CeLaN2 [R-3m]
functional: r2SCAN meta-GGA
formation energy: -1.62 eV/atom

LaRhSi2 [Pnma]
functional: r2SCAN meta-GGA
bare Drude plasma energy: 2.03 eV
unscreened plasma energy (minimum over polarisation directions): 1.44 eV
ħω of the lowest plasmon: 15.16 eV
solar absorptivity of the opaque material: 46 %
daylight transmission at 10 nm thickness: 29 %
width of the hyperbolic region: 0.00 eV

WVCN [Pm], keeping the TaWCN lattice
functional: HSE06 hybrid DFT
electronic density of states near the Fermi level (within about 0.2 eV): 0.075 states/eV per atom

ZnRbIF2 [Cmcm]
functional: r2SCAN+rVV10
nearest-neighbour bond length d(Zn–F): 2.01 Å
nearest-neighbour bond length d(Zn–I): 2.58 Å
nearest-neighbour bond length d(Rb–F): 2.89 Å

FeCr3Mo2 [R-3m], +1.5% strain applied along the [11-20] axis
functional: r2SCAN meta-GGA
wavenumber of the lowest-lying optical phonon at the Brillouin zone centre (negative if imaginary): 119.2 cm^-1

RuAu [Fddd]
functional: HSE06 hybrid DFT
electronic density of states near the Fermi level (within about 0.4 eV): 0.740 states/eV per atom
highest zone-center phonon frequency of the computed cell: 214.2 cm^-1

RhTiAs [Pnma]
functional: r2SCAN meta-GGA
reflectivity (450 nm): 53 %
reflectivity (550 nm): 53 %
reflectivity (633 nm): 55 %
reflectivity (650 nm): 55 %

MgLaYO4 [Aem2]
functional: HSE06 hybrid DFT
theoretical band-gap energy: 5.38 eV

Cd3MgRbSb3 [Pmm2]
functional: HSE06 hybrid DFT
theoretical minimum direct band gap: 0.49 eV
theoretical Eg (with SOC): 0.30 eV
theoretical smallest direct gap including spin–orbit coupling (SOC): 0.30 eV

amorphous Al54Ca23Si23 oxide
functional: r2SCAN+rVV10
remark: a learned potential made the glass
mass density ρm: 2.814 g/cm³
Young's modulus: 87.5 GPa
mean cation coordination number: 4.59
average nearest-neighbor bond length: 1.934 Å
energy of formation: -3.21 eV/atom

Ti4CuS8 [F-43m]
functional: r2SCAN meta-GGA
phonon energy ħω below which 50% of the resistivity ρ(77 K) arises: 14 meV

Lu5Co4Si14 [P21/c]
functional: r2SCAN meta-GGA
number of electrons in occupied 5d states per Lu atom: 2.5
lutetium 5d band centre (filled states only, Fermi level at zero): -3.34 eV
number of electrons in occupied 4f states per Lu atom: 14
lutetium 4f band centre (filled states only, Fermi level at zero): -4.62 eV
number of electrons in occupied 3d states per Co atom: 8.0
cobalt 3d band centre (filled states only, Fermi level at zero): -2.30 eV

CuCd2 [P4/mmm]
functional: MACE-MPA-0 (machine-learned potential)
remark: without LO-TO splitting
highest Γ-point phonon frequency: 152 cm^-1

TiCrSbO6 [P4_2nm]
functional: HSE06, on the structure from r2SCAN+U, of the electrons alone, at long wavelengths
index of refraction calculated with HSE06: 2.212
optical birefringence from the HSE06 hybrid functional: 0.159

Pd (001) coating on Bi2O3 (−101) (bismite structure)
functional: r2SCAN+rVV10
remark: this method failed a lab check: a work of adhesion's change between two substrates
work of separation: 1.21 J/m²
work of adhesion Wad (at most 2γ_metal): 1.21 J/m²
equilibrium wetting angle θeq: 115 °

Hf5Co4Zn [P4/mmm]
functional: r2SCAN meta-GGA
theoretical Eg (with SOC): 0.00 eV